DFT results

| crystal | space group | theory | optical birefringence | refractive index n |
|---|---|---|---|---|
| rhombohedral BiAgS$_{2}$ | R$\bar{3}$m | r2SCAN, of the electrons alone, at long wavelengths | 0.472 | 3.826 |
| rhombohedral Fe$_{2}$BiLaO$_{6}$ | R3 | HSE06, on the structure from r2SCAN+U, of the electrons alone, at long wavelengths | 0.114 | 2.428 |